| compound | symmetry | functional | result |
|---|---|---|---|
| mohite (Cu₂SnS₃) | - | r2SCAN+rVV10 | unit cell volume (24 atoms) 473.3 Å³ |
| TiNbAlC | P-3m1, trigonal | GGA-PBEsol | volume of the unit cell 111.8 Å³; number of atoms in the cell 8 |
| MgCdZn₂Te₄ | Cm, monoclinic | GGA-PBE | volume of the unit cell 517.3 Å³; number of formula units Z 2; volume per atom 32.33 Å³ |
| BaLaCoO₄ | I4mm, tetragonal | r2SCAN meta-GGA | unit cell volume 199.0 Å³; number of formula units Z 2 |
| FeZrN2Cl | F222 | GGA-PBEsol | unit-cell volume (20 atoms) 293.8 Å³; volume per atom 14.69 Å³ |
| Mg₈Gd₃CuZn₆ | P-62m, hexagonal | PBE+U | cell volume 369.0 Å³; number of formula units Z 1 |
| LaPd₂Ga | P6₃/mmc, hexagonal | BEEF-vdW | volume of the unit cell 170.3 Å³; number of formula units Z 2 |
| VReS₄ | P-6m2, hexagonal | rev-vdW-DF2 | cell volume (Z = 1) 101.3 Å³ |
| Na₃BSe₃ | P6₃/m, hexagonal | HSE06 hybrid DFT | unit-cell volume 368.9 Å³; number of formula units Z 2 |
| La2Rh5B4 | Fmmm | r2SCAN meta-GGA | volume of the conventional unit cell (Z = 4) 627.8 Å³; volume per atom 14.27 Å³ |
| La₂AuNi₂ | Immm, orthorhombic | HSE06 hybrid DFT | volume of the unit cell 211.9 Å³; number of formula units Z 2 |
| AgBiF₄ | R-3m, rhombohedral | PBE+D3 | unit cell volume (hexagonal axes) 292.3 Å³; number of atoms in the cell 18; volume per atom 16.24 Å³ |
| ScAgIn₂ | P4/mmm, tetragonal | r2SCAN meta-GGA | unit cell volume 83.96 Å³; number of atoms in the cell 4 |
| HfZrAgAu | P4mm, tetragonal | r2SCAN meta-GGA | cell volume 78.44 Å³; number of formula units Z 1 |
| RbMoTeO₆ | P312, trigonal | GGA-PBEsol | cell volume 152.0 Å³; number of formula units Z 1; volume per atom 16.89 Å³ |
| ZrSnO4 | P-4m2 | GGA-PBE | volume of the unit cell (Z = 1) 70.94 Å³ |
| TiRh₄Al₃ | P4/mmm, tetragonal | GGA-PBEsol | cell volume (8 atoms) 107.9 Å³ |
| SrMg₄Ga₂ | Cmmm, orthorhombic | r2SCAN meta-GGA | unit cell volume 332.4 Å³; number of atoms in the cell 14 |
| Bi₃Pb | Cm, monoclinic | AM05 | conventional cell volume 273.4 Å³; number of formula units Z 2 |
| MgCN₂ | R-3m, rhombohedral | GGA-PBEsol | cell volume (hexagonal axes) 129.9 Å³; number of formula units Z 3; volume per atom 10.82 Å³ |
| Zr3CrO | Cmcm | DFT-LDA | cell volume V (20 atoms) 309.7 Å³; volume per atom 15.48 Å³ |
| InAlO₃ | P2₁/m, monoclinic | MACE-MPA-0 (machine-learned potential) | volume of the conventional unit cell (Z = 2) 129.3 Å³ |
| TlNbV₂O₈ | Pbcm, orthorhombic | r2SCAN meta-GGA | unit cell volume 735.8 Å³; number of formula units Z 4; volume per atom 15.33 Å³ |
| In₂Ga₂Sb₃As | R3m, rhombohedral | r2SCAN meta-GGA | unit cell volume (hexagonal axes) 732.2 Å³; number of atoms in the cell 24; volume per atom 30.51 Å³ |
| 1T-TiSe₂ | - | DFT-LDA | volume of the conventional unit cell 60.29 Å³; number of atoms in the cell 3 |
| CaAuSb | F-43m, cubic | GGA-PBE | cell volume (Z = 4) 317.4 Å³ |
| rock-salt ThC | Fm-3m, cubic | MS2 | cell volume V 149.7 Å³; number of formula units Z 4 |
| CdZnTe2 | P-4m2 | PET-OMat-S (machine-learned potential) | volume of the unit cell 131.3 Å³; number of formula units Z 1 |
| TlSmSe₂ | R-3m, rhombohedral | r2SCAN+rVV10 | volume of the unit cell (hexagonal axes, 12 atoms) 356.8 Å³ |
| Hf₆Zr₂C | P-3m1, trigonal | r2SCAN meta-GGA | unit cell volume (Z = 2) 372.1 Å³; volume per atom 20.67 Å³ |
| SnHBr₃ | P6₃, hexagonal | rVV10 | volume of the conventional unit cell (10 atoms) 309.0 Å³ |
| Cs₂Bi₄S₇ | C2/m, monoclinic | r2SCAN meta-GGA | unit cell volume 790.4 Å³; number of atoms in the cell 26; volume per atom 30.40 Å³ |